1. ordered LaP0.8As0.2, (001)-cut slab, ~11 Å slab cut parallel to {110} of the cubic parent structure, with Ce occupying the outermost La sites: HSE total magnetic moment per atom 0.20 μB/atom
2. Co5NiGe3 (P63/mcm, #193): DFT-LDA total magnetic moment per atom 0.11 μB/atom
3. ScV2O6 (Cm): HSE (remark: the magnetic order is undecided) total magnetic moment per atom 0.11 μB/atom
4. AlPtPd14 (Amm2, #38): r²SCAN total magnetic moment per atom 0.26 μB/atom
5. Ta2Fe3Pt (P63/mmc): r²SCAN total magnetic moment per atom 0.00 μB/atom
6. Ba6Sb2PSe (P21/c, #14): r2SCAN+rVV10 total magnetic moment per atom 0.10 μB/atom
7. Cr3MnTl2F12 (R-3m, #166): r2SCAN+U total magnetic moment per atom 0.28 μB/atom
8. SnMnNa2S4 (I-4, #82): DD-PBE0 total magnetic moment per atom 0.00 μB/atom
9. Ti8Ni2MgLiN12 (C2/m, #12): r²SCAN (remark: the magnetic order is undecided) total magnetic moment per atom 0.06 μB/atom
10. BeScB (P63/mmc, #194): GGA-PBEsol total magnetic moment per atom 0.00 μB/atom
11. ZnPt2Fe (Pmmm, #47), all spins aligned parallel: DFT-LDA total magnetic moment per atom 0.88 μB/atom
12. Au3La3Sb4 (I-43d, #220): r²SCAN total magnetic moment per atom 0.00 μB/atom
13. Sn3Al2N4 (P3m1, #156): r2SCAN+rVV10 total magnetic moment per atom 0.01 μB/atom
14. V2CSe2 (R-3m, #166): r2SCAN+rVV10 total magnetic moment per atom 0.00 μB/atom
15. V5MnO12 (C2, #5): r2SCAN+U total magnetic moment per atom 0.44 μB/atom
16. Ta3LuO9 (P21/m, #11): r2SCAN+rVV10 total magnetic moment per atom 0.00 μB/atom